DFT results

Formula; Symmetry; Case; Functional; Remark; Highest power factor over relaxation time (300 K) [×10¹⁰ W/(m K² s)]; Highest power factor over relaxation time (600 K) [×10¹⁰ W/(m K² s)]; Highest power factor over relaxation time (900 K) [×10¹⁰ W/(m K² s)]
orthorhombic YLaO3; -; holes; r²SCAN + SOC; -; 19; 24; 24
CaBi2O4; C2/c; holes; r²SCAN + SOC; The holes are so heavy that they may hop rather than move in bands, which the calculation assumes; 3.7; 4.2; 4.5
SnZnAs2; P-4m2; CB electrons; r²SCAN + SOC; The undoped crystal's own electrons and holes change the coefficient by 10 μV/K or more up to 10¹⁸ per cm³ at 600 K and up to 10¹⁹ at 900 K, and the second set's often at heavier doping and lower temperature too. Those values hang on the gap, and on giving electrons and holes the same relaxation time. r2SCAN usually makes a gap too narrow. HSE06 gives these bands a gap of 0.42 eV; 3.3; 11; 22
LaSeF; P-6m2; holes; HSE06 + SOC; -; 6.0; 18; 36